Simulation summary

Formula & Space group & Functional & Remark & Result \\
\hline
L21 TaNi$_2$Al & - & r2SCAN+rVV10 & - & cell volume (Z = 4) 207.5 Å³ \\
inverse spinel magnesium indate & Imma & r2SCAN & - & cell volume (28 atoms) 350.8 Å³ \\
1T-vanadium(IV) telluride & - & LDA & doubtful & cell volume 68.77 Å³; number of atoms in the cell 3; volume per atom 22.92 Å³ \\
Ba$_2$DyV$_3$O$_{11}$ & P2$_1$/c & r2SCAN & - & cell volume 1023 Å³; number of formula units Z 4; volume per atom 15.05 Å³ \\
ScMgCuHg & F$\bar{4}$3m & r2SCAN & - & cell volume 292.0 Å³; number of atoms in the cell 16; volume per atom 18.25 Å³ \\
Ir$_2$NiSi$_6$ & I4/mmm & PET-OMat-S (machine-learned potential) & - & cell volume (Z = 2) 267.2 Å³ \\
CrFeAl & I4mm & PBEsol & - & cell volume 68.49 Å³; number of formula units Z 2 \\
WAl$_5$ & P6$_3$22 & PET-MAD-S 1.6 (machine-learned potential) & - & cell volume (12 atoms) 180.9 Å³; volume per atom 15.07 Å³ \\
MgYInSiO6 & R3 & SevenNet-l3i5+D3(BJ) (machine-learned potential) & - & cell volume (hexagonal axes) 312.4 Å³; number of formula units Z 3; volume per atom 10.41 Å³ \\
Heusler TaRu$_2$Ga & - & LDA & - & cell volume (Z = 4) 225.1 Å³ \\
Zr$_4$TiTe$_4$ & I4/m & vdW-DF-cx & - & cell volume 428.9 Å³; number of formula units Z 2 \\
Ge$_3$SiO$_8$ & Cmmm & r2SCAN & - & cell volume 213.8 Å³; number of atoms in the cell 24 \\
EuNi$_5$As$_3$ & Cmcm & PBE+U & - & cell volume 544.7 Å³; number of formula units Z 4; volume per atom 15.13 Å³ \\
LiTePSe & R3m & SCAN+rVV10 & - & cell volume (hexagonal axes) 312.4 Å³; number of atoms in the cell 12 \\
CsNaHgSe$_2$ & I$\bar{4}$m2 & LAK & - & cell volume 319.7 Å³; number of atoms in the cell 10; volume per atom 31.97 Å³ \\
PbF2 & Fm-3m & optPBE-vdW & - & cell volume 215.6 Å³; number of atoms in the cell 12 \\
In$_3$Ga$_5$P$_2$As$_6$ & R3m & HSE06 & - & cell volume (hexagonal axes) 1167 Å³; number of formula units Z 3 \\
Pd5Se4 & P21/c & r2SCAN+rVV10 & - & cell volume 333.7 Å³; number of atoms in the cell 18 \\
LaY$_2$B$_6$ & R$\bar{3}$m & PBEsol & - & cell volume (hexagonal axes) 336.3 Å³; number of atoms in the cell 27 \\
PbGeWO$_5$ & C2/m & r2SCAN & - & cell volume (Z = 4) 562.6 Å³ \\
TiPtTe$_4$ & P$\bar{3}$m1 & LDA & - & cell volume 147.4 Å³; number of formula units Z 1 \\
CsAg$_2$I$_3$ & Immm & MS1 & - & cell volume (12 atoms) 480.3 Å³; volume per atom 40.02 Å³ \\
PF5 & P63/mmc & r2SCAN+D3(BJ) & doubtful & cell volume (Z = 2) 148.8 Å³ \\
Os4ZnAl6Si & C2 & r2SCAN & - & cell volume 327.1 Å³; number of atoms in the cell 24; volume per atom 13.63 Å³ \\